[RPBE] Hf7TaC8 in Fm-3m, (100) surface, slab: large: adsorption energy of H by RPBE = -0.30 eV
[RPBE] NiPdGe in P4/nmm, (001) surface: adsorption energy of H by RPBE = 0.53 eV, adsorption energy of S by RPBE = 0.09 eV, adsorption energy of H less that of S by RPBE = 0.45 eV
[RPBE] Y3Ni in Pnma, (010) surface: adsorption energy of H by RPBE = -1.00 eV
[RPBE] TaMoC in P4/nmm, (110) surface, slab: large: adsorption energy of H by RPBE = -0.75 eV, adsorption energy of S by RPBE = -2.85 eV, adsorption energy of H less that of S by RPBE = 2.09 eV
[RPBE] SrNi3B in Imma, (011) surface: adsorption energy of H by RPBE = -0.60 eV
[RPBE] Y6Mg3O2N2Se6F2 in P-1: adsorption energy of H by RPBE = 0.24 eV
[RPBE] Ca2Au3Ga5 in Ibam, (101) surface: adsorption energy of H by RPBE = 0.21 eV, adsorption energy of OH by RPBE = -0.52 eV, adsorption energy of H less that of OH by RPBE = 0.73 eV
[RPBE] LaNiCuSn2 in P4/nmm, (112) surface: adsorption energy of H by RPBE = -0.454 eV, adsorption energy of CO by RPBE = -1.36 eV, adsorption energy of H less that of CO by RPBE = 0.91 eV